{"formula": "NbW", "sg": "No. 129", "xc": "DFT (PBEsol)", "volume of the conventional unit cell (4 atoms) [Å³]": 65.86}
{"formula": "LaRuSn", "sg": "P4/nmm", "xc": "LAK", "unit cell volume [Å³]": 159.7, "number of atoms in the cell": 6}
{"formula": "CdMg₃O₄", "sg": "No. 156", "xc": "SevenNet-l3i5 (machine-learned potential)", "unit cell volume [Å³]": 107.2, "number of formula units Z": 1}
{"formula": "L12 LuAl3", "sg": "Pm-3m", "xc": "DFT (PBEsol)", "unit-cell volume (Z = 1) [Å³]": 71.26}
{"formula": "WAl₃", "sg": "No. 221", "xc": "vdW-DF3-opt2", "unit cell volume [Å³]": 61.09, "number of atoms in the cell": 4, "volume per atom [Å³]": 15.27}
{"formula": "Cd₂Mg₄S₅Se", "sg": "No. 160", "xc": "DFT (PBEsol)", "conventional cell volume (hexagonal axes, 36 atoms) [Å³]": 857.6, "volume per atom [Å³]": 23.82}
{"formula": "Ga₄N₃P", "sg": "No. 156", "xc": "HSEsol", "volume of the unit cell (Z = 1) [Å³]": 104.2}
{"formula": "TiCoSi", "sg": "No. 189", "xc": "SevenNet-0 (machine-learned potential)", "unit cell volume [Å³]": 116.9, "number of atoms in the cell": 9, "volume per atom [Å³]": 12.99}